Calculations on ordered Ga<sub>0.5</sub>Sc<sub>0.25</sub>In<sub>0.25</sub>N (P2/m, monoclinic) with DFT-PBEsol yield a unit cell volume of 85.10 Å³ and a number of atoms in the cell of 8.
Calculations on As<sub>3</sub>Cu<sub>4</sub>K (P4/mmm, tetragonal) with PET-OMat-S (machine-learned potential) yield a unit cell volume of 154.7 Å³, a number of formula units Z of 1 and a volume per atom of 19.34 Å³.